Calculated properties

compound; symmetry; functional; result
DyPtSn; P-62m, No. 189; DFT-r2SCAN; K0 121 GPa
Zr2Te; C2/m, No. 12; DFT-r2SCAN; density of states at the Fermi level with spin-orbit coupling 0.49 per eV per atom